| formula | symmetry | theory | result |
|---|---|---|---|
| VS2 | P-3m1, No. 164 | PBE+D3(BJ) | conventional cell volume (Z = 1) 47.89 Å³ |
| Ca2Pt3Cu | P63/mmc | DFT (r2SCAN) | conventional cell volume (Z = 2) 217.3 Å³ |
| NiCu | Pm-3m, No. 221 | DFT (PBEsol) | conventional cell volume 21.70 Å³; number of atoms in the cell 2 |
| Pd3Ni4Ge4Si | I4mm | DFT (r2SCAN) | conventional cell volume (Z = 2) 329.7 Å³; volume per atom 13.74 Å³ |